First-principles data

DFT (PBEsol) predicts that ZrTi2Al4 (#139) has a unit cell volume (14 atoms) of 236.6 Å³.

MACE-MPA-0 (machine-learned potential) gives MoHg6 (#225) a unit cell volume of 649.1 Å³ and a number of formula units Z of 4.